Calculated properties

Rb₂KTlCl₄ in P2/m
functional: MACE-MPA-0 (machine-learned potential)
bulk elastic modulus: 18 GPa

In4SnGeSe8 in R3m
functional: r2SCAN+rVV10
nearest-neighbour Ge–Se distance: 2.54 Å
nearest-neighbour In–Se distance: 2.63 Å
nearest-neighbour Sn–Se distance: 2.90 Å

Sc₄BiSbN in Cmcm
functional: DFT (r2SCAN)
G-modulus: 43.6 GPa
Young's modulus E: 112 GPa
ν: 0.28
calculated density: 6.05 g/cm^3
bulk modulus: 85.9 GPa
elastic anisotropy (universal index): 1.0

CsCl-type ammonium fluoride
functional: r2SCAN+rVV10
Pugh ratio (K/G): 2.07
compressional wave velocity: 7.19 km/s
v_t: 3.90 km/s
mean sound velocity v_m: 4.35 km/s
Debye temp.: 726 K
minimum phonon thermal conductivity: 2.6 W/(m K)

amorphous ZrO₂, Cu_Zr center, site average
functional: hybrid DFT (HSE06)
remark: this method missed its lab check; a learned potential made the glass
-2 → -3 charge transition level above the valence band top, atoms fixed in the relaxed structure of charge state -2: 4.93 eV
vertical trap depth below the conduction band edge for q = -2 → -3: 0.28 eV
-3 → -2 charge transition level above the valence band top, atoms fixed in the relaxed structure of charge state -3: 2.13 eV
vertical trap depth below the conduction band edge for q = -3 → -2: 3.07 eV

KBeScTe₃ in Cmcm
functional: r2SCAN+rVV10
absolute value of eQV_zz/h at the beryllium nucleus: 0.233 MHz
highest-frequency Be NQR line: 0.134 MHz
principal EFG component V_zz at the Sc site: 1.88 ×10²¹ V/m²
Sc-site field-gradient asymmetry parameter: 0.42
absolute value of eQV_zz/h at the scandium nucleus: 9.99 MHz
highest-frequency Sc NQR line: 2.10 MHz

LuB₃O₆ in Ibam
functional: DFT (r2SCAN)
calculated density: 5.29 g/cm^3
formation energy with respect to competing phases: 23 meV per atom
cohesive energy (E_coh): 6.89 eV/atom

YNi₄As₂ in P4₂/mnm
functional: DFT (LDA)
net spin moment: 0.00 Bohr magnetons per atom

Cs2AgAuCl6 in I4/mmm, at 300 K
functional: r2SCAN+rVV10
median mean free path of heat-carrying phonons: 8.5 nm
median v_g (heat carriers): 1.5 km/s
median τ_ph (heat carriers): 4.8 ps

AlAs₁₋ₓPₓ (x = 0.1875)/Al₀.₂₅Ga₀.₇₅As₀.₈₇₅P₀.₁₂₅, coherently strained to (001)-oriented GaAs
functional: HSE06 + spin-orbit coupling
ΔE_c (Al₀.₂₅Ga₀.₇₅As₀.₈₇₅P₀.₁₂₅ relative to AlAs₀.₈₁₂₅P₀.₁₈₇₅): 0.227 eV
ΔE_v (AlAs₀.₈₁₂₅P₀.₁₈₇₅ relative to Al₀.₂₅Ga₀.₇₅As₀.₈₇₅P₀.₁₂₅): -0.469 eV
computed E_g(AlAs₀.₈₁₂₅P₀.₁₈₇₅): 1.959 eV
computed E_g(Al₀.₂₅Ga₀.₇₅As₀.₈₇₅P₀.₁₂₅): 1.717 eV

Co₂ZnSn in Fm3̄m
functional: DFT (PBEsol)
lowest zone-center optical phonon frequency (negative if imaginary): 183.8 cm⁻¹

Zr3Ge2C2 in R-3m, (0001) surface
functional: DFT (PBEsol)
electron work function: 4.96 eV

MoPd6Zn in P4/mmm
functional: hybrid DFT (HSE06)
bulk elastic modulus: 188 GPa

Ca8Sn3GeP8 in P1
functional: PET-OMat-S (machine-learned potential)
average volume per atom: 26.0 Å³ per atom

Sc2Ru in P4/mmm
functional: DFT (PBEsol)
density of states N(E) averaged over approximately E_F ± 0.4 eV: 0.924 states/eV per atom

AlAs₃Te₆ in Cm
functional: HSEsol
net spin moment: 0.00 Bohr magnetons per atom

AlSiCN in Pmn2₁
functional: hybrid DFT (HSE06)
computed direct gap E_g^dir: 4.78 eV

C₂₂H₁₈CoN₂O₁₀ in P1̄
functional: hybrid DFT (HSE06)
computed direct gap E_g^dir: 3.06 eV

InGa₄P₄Sb in Imm2
functional: DFT (PBEsol)
remark: without LO-TO splitting
ω_max(Γ): 370 cm⁻¹

ordered NiGa₀.₅Al₀.₅ in Fm3̄m
functional: DFT (PBEsol)
C44: 116.0 GPa
Poisson's ratio (Voigt–Reuss–Hill average): 0.342

CoNi₃Si₈ in Fmmm, V_Ni× center (site 1 of 2), calculated in a cell of 24 atoms
functional: DFT (r2SCAN)
density of states N(E) averaged over approximately E_F ± 0.4 eV: 0.232 states/eV per atom

Sc₂MnRh₃ in Cmmm
functional: DFT (r2SCAN)
net spin moment: 0.76 Bohr magnetons per atom

beta-Ge3N4 in P63/m
functional: BEEF-vdW
average volume per atom: 12.8 Å³ per atom

Ti₂NiC in Cmcm
functional: DFT (r2SCAN)
interband contribution to ε_2 at 0.5 eV: 29
interband contribution to ε_2 at 0.75 eV: 19
interband contribution to ε_2 at 1 eV: 16
interband contribution to ε_2 at 1.25 eV: 17
interband contribution to ε_2 at 1.5 eV: 21
interband contribution to ε_2 at 2 eV: 23

C₁₆H₈MnN₁₀O₄ in P2₁/c
functional: r2SCAN+rVV10
⟨μ_spin(Mn)⟩ including induced moments: 5 μB

CoP in Pnma
functional: DFT (r2SCAN)
d(log moment)/d(log volume): 1.77
bulk modulus: 199 GPa

ordered Cs₀.₆Rb₀.₄I in C2/m
functional: hybrid DFT (HSE06)
computed direct gap E_g^dir: 4.94 eV
computed SOC-corrected band gap: 4.60 eV
computed direct gap E_g,dir with spin-orbit coupling included: 4.60 eV

SrIn2O4 in Pnma, interstitial O
functional: r2SCAN with HSE06 band edges
remark: further charges may be stable
full width at half maximum of the emission band at 300 K for electron capture at charge +1: 0.59 eV

dicalcium stannate in Pbam, +1.5% biaxial strain parallel to (010)
functional: HSEsol
computed smallest direct gap: 4.314 eV
experiment: unstrained Ca2SnO4 (Pbam): band gap = 5.05 eV

GdPdSb in P6₃mc
functional: DFT (r2SCAN)
resistivity × MFP, worst axis: 160 ×10⁻¹⁶ Ω m²

copper(I) tetrathiophosphate in Pmn2₁
functional: DFT (r2SCAN)
highest polar longitudinal optical phonon frequency: 505 cm⁻¹

Eu₂Pt₃Si₅ in Ibam
functional: DFT (r2SCAN)
avg. Bader vol. (Eu): 17.6 Å^3
avg. Bader vol. (Pt): 23.4 Å^3
avg. Bader vol. (Si): 14.1 Å^3